First-principles data

ScNb<sub>2</sub>Pd<sub>9</sub> in P4/mmm, #123 by r2SCAN -> plasma frequency ω<sub>p</sub> 2.49 eV, Fermi velocity v<sub>F</sub> (rms) 2.35 ×10⁵ m/s, ρ·λ 22.7 ×10⁻¹⁶ Ω m², minimum plasma frequency 1.81 eV, highest plasma frequency ω<sub>p</sub> in any direction 2.77 eV, resistivity × MFP along the best axis 18.6 ×10⁻¹⁶ Ω m²